Computed values

1. Ag6SnTe4 in Fmm2: r²SCAN+rVV10 Ag-projected mean phonon frequency 72 cm^-1, Sn-projected mean phonon frequency 77 cm^-1, Te-projected mean phonon frequency 91 cm^-1
2. BeS (110) (F-43m) on a ZnTiO3 (0001) (R-3) substrate: r²SCAN+rVV10 work of separation W_sep 0.405 J/m², shortest film–substrate distance 2.46 Å, interface dipole Δ -0.374 eV
3. FeRu in P63/mmc, double counting: fixed, bands: r2scan, kelvin: 600: r²SCAN+DMFT at 600 K with a fixed double counting, paramagnetic DMFT-calculated electronic gap of the paramagnet 0.0 eV, maximum persistent local moment μ_loc (one Cartesian component, paramagnetic DMFT) 0.60 μB, largest DMFT instantaneous on-site magnetic moment (z component) 1.98 μB
4. Ba2Fe3O8 in P-1, at 300 K: r²SCAN+U median free path of the heat carriers 24 nm, κ-weighted median phonon speed 2.7 km/s, median heat-carrier lifetime 8.4 ps
5. TiTaMo2 in F-43m: PET-OMAD-S (machine-learned potential) B0 196 GPa
6. Ni5Rh2Pt5 in C2/m: r2SCAN meta-GGA stiffness coefficient c46 -1.8 GPa
7. C16H8Br2As2O2 in P21/c: DFT-LDA (remark: doubtful: the cells may differ in a second way, such as a distortion that only some of them made, so their differences needn't come from the stated change) direction-averaged hole mass mh (harmonic mean) 0.613 m_e
8. InAl2BN4 in P-42m, +1.2% uniaxial strain along [001]: TASK calculated energy band gap 3.09 eV